compound  space group  case  method  remark  result  expt.
Co4As3S5  R3  -  r2SCAN  -  theoretical density 6.03 g/cm3  -
barium magnesium antimonide BaMg5Sb4  P-3m1  -  r2SCAN+rVV10  -  theoretical density 4.27 g/cm3; ΔE vs. competing phases 12 meV atom⁻¹; cohesive energy 2.96 eV/atom  -
Li-Ni-Zn compound LiNi3Zn2  P-3m1  -  r2SCAN  -  theoretical density 7.73 g/cm3; ΔE vs. competing phases 14 meV atom⁻¹; cohesive energy 3.24 eV/atom; DOS(EF) 0.19 per eV per atom  -
FeNbCoB glass (atomic ratio Fe:Nb:Co:B = 75:10:8:7)  -  -  r2SCAN  a learned potential made the glass  density (d) 7.797 g/cm3; average coordination number 12.466; average distance between bonded atoms 2.583 Å; E_form 0.103 eV/atom  -
titanium tantalum vanadium oxide TiTaVO6  P42nm  -  r2SCAN  -  theoretical density 6.41 g/cm3; ΔE vs. competing phases 7 meV atom⁻¹; cohesive energy 6.86 eV/atom  -
BaBiO2I  I4mm  -  HSE06  -  theoretical density 6.776 g/cm3; mean distance to the closest neighbouring atom 2.602 Å; a 4.120 Å; c-axis length 14.59 Å; mean distance between the barium site and the 4 closest atoms 2.580 Å  -
Hg-Ni compound HgNi  Pm-3m  -2.25% (001) biaxial strain  r2SCAN  -  theoretical density 14.31 g/cm3; mean distance to the closest neighbouring atom 2.696 Å; min. Hg–1NN distance 2.696 Å; d_max from Hg to its first coordination shell 2.696 Å; perpendicular strain ε⊥ along the (001) normal 4.628 %  unstrained HgNi (AuCu (L1_0) type, P4/mmm): density = 15.4 g/cm³ (X-ray density, X-ray diffraction)
GeSeS glass (atomic ratio Ge:Se:S = 22:63:15)  -  -  r2SCAN+rVV10  a learned potential made the glass  density (d) 3.837 g/cm3; Young modulus 11.901 GPa; average coordination number 2.440; average distance between bonded atoms 2.339 Å; E_form -0.131 eV/atom  -